Simulation summary

TaNbNiP [P21/m, No. 11] by DFT (r2SCAN) => elastic stiffness C44 162 GPa, elastic stiffness C55 123 GPa, elastic stiffness C66 132 GPa, elastic stiffness C15 -8.6 GPa, elastic stiffness C25 -7.4 GPa, elastic stiffness C35 32.4 GPa
BaSr2Ga2 [Cmc21] by r2SCAN+rVV10 => elastic stiffness C44 10.0 GPa, elastic stiffness C55 15.6 GPa, elastic stiffness C66 3.5 GPa
(C6H8N4)Cl2 [C2/m] by r2SCAN+rVV10 => elastic stiffness C11 23.9 GPa, elastic stiffness C12 17.5 GPa, elastic stiffness C13 16.4 GPa, elastic stiffness C22 27.0 GPa, elastic stiffness C23 15.8 GPa, elastic stiffness C33 16.6 GPa
VNiRuIr [Pmmm, No. 47] by DFT (r2SCAN) => elastic stiffness C44 207 GPa, elastic stiffness C55 211 GPa, elastic stiffness C66 214 GPa
Ba2Zn3Si4 [C2/m] by DFT (r2SCAN) => elastic stiffness C11 136 GPa, elastic stiffness C12 32.5 GPa, elastic stiffness C13 23.5 GPa, elastic stiffness C22 102 GPa, elastic stiffness C23 36.9 GPa, elastic stiffness C33 131 GPa
sodium tricyanomethanide [P-1, No. 2] by DFT (r2SCAN) => elastic stiffness C24 3.8 GPa, elastic stiffness C25 -1.4 GPa, elastic stiffness C26 11.0 GPa, elastic stiffness C34 5.0 GPa, elastic stiffness C35 -4.1 GPa, elastic stiffness C36 7.9 GPa
Mg5MnAu6 [Immm, No. 71] by DFT (r2SCAN) => elastic stiffness C44 58.9 GPa, elastic stiffness C55 14.7 GPa, elastic stiffness C66 59.4 GPa
LaAgZn2Al [Imm2, No. 44] by DFT (r2SCAN) => elastic stiffness C44 35.4 GPa, elastic stiffness C55 33.8 GPa, elastic stiffness C66 27.0 GPa
Cu2GaAlSe2S2 [C2, No. 5] by DFT (r2SCAN) => elastic stiffness C44 47.2 GPa, elastic stiffness C55 21.6 GPa, elastic stiffness C66 48.0 GPa, elastic stiffness C15 0.6 GPa, elastic stiffness C25 -0.3 GPa, elastic stiffness C35 -0.1 GPa
Ca2ScOsO6 [P21/c, No. 14] by DFT (r2SCAN) => elastic stiffness C44 92.9 GPa, elastic stiffness C55 77.6 GPa, elastic stiffness C66 107 GPa, elastic stiffness C15 -3.5 GPa, elastic stiffness C25 -0.6 GPa, elastic stiffness C35 1.9 GPa
La5Mo4O16 [P1, No. 1] by r2SCAN+U => elastic stiffness C45 12.3 GPa, elastic stiffness C46 2.5 GPa, elastic stiffness C56 6.2 GPa
SbOSe [C2, No. 5] by r2SCAN+rVV10 => elastic stiffness C11 90.6 GPa, elastic stiffness C12 10.7 GPa, elastic stiffness C13 13.8 GPa, elastic stiffness C22 31.8 GPa, elastic stiffness C23 13.4 GPa, elastic stiffness C33 28.6 GPa
NiIrS4 [P21/c, No. 14] by DFT (r2SCAN) => elastic stiffness C11 308 GPa, elastic stiffness C12 52.0 GPa, elastic stiffness C13 50.1 GPa, elastic stiffness C22 249 GPa, elastic stiffness C23 64.1 GPa, elastic stiffness C33 221 GPa
La3RhPt [P21/m, No. 11] by DFT (r2SCAN) => elastic stiffness C46 -2.3 GPa
LaRhSi [P213, No. 198] by DFT (r2SCAN) => elastic stiffness C11 122 GPa, elastic stiffness C12 98.3 GPa, elastic stiffness C44 26.6 GPa
Rb2ThMo3O12 [C2/c, No. 15] by DFT (r2SCAN) => elastic stiffness C46 -2.0 GPa
Cr2TiO8 [C2/c, No. 15] by r2SCAN+rVV10 => elastic stiffness C46 -3.0 GPa
MgIr2Ga [Fm-3m] by DFT (r2SCAN) => elastic stiffness C11 337 GPa, elastic stiffness C12 146 GPa, elastic stiffness C44 120 GPa
Sr5Ti5O13 [P-1, No. 2] by r2SCAN+U => elastic stiffness C45 -2.7 GPa, elastic stiffness C46 2.6 GPa, elastic stiffness C56 -4.7 GPa
Sc2Pd3Cu2 [C2/m, No. 12] by DFT (r2SCAN) => elastic stiffness C46 -5.9 GPa
Nb4SnC2N [P-6m2, No. 187] by DFT (r2SCAN) => elastic stiffness C11 376 GPa, elastic stiffness C12 130 GPa, elastic stiffness C13 139 GPa, elastic stiffness C33 362 GPa, elastic stiffness C44 83.8 GPa
SrAuZnSi2 [I-4m2, No. 119] by DFT (r2SCAN) => elastic stiffness C11 151 GPa, elastic stiffness C12 38.5 GPa, elastic stiffness C13 56.9 GPa, elastic stiffness C33 167 GPa, elastic stiffness C44 58.6 GPa, elastic stiffness C66 36.6 GPa
AgMo6Te6 [C2/m, No. 12] by r2SCAN+rVV10 => elastic stiffness C44 4.8 GPa, elastic stiffness C55 17.8 GPa, elastic stiffness C66 12.1 GPa, elastic stiffness C15 6.9 GPa, elastic stiffness C25 1.9 GPa, elastic stiffness C35 8.7 GPa
LaSc2 [R-3m, No. 166] by DFT (r2SCAN) => elastic stiffness C11 75.9 GPa, elastic stiffness C12 32.0 GPa, elastic stiffness C13 16.7 GPa, elastic stiffness C33 74.5 GPa, elastic stiffness C44 31.2 GPa, elastic stiffness C14 7.0 GPa